TaPt₅ (P-62m, no. 189) / BEEF-vdW / enthalpy of formation: -0.45 eV per atom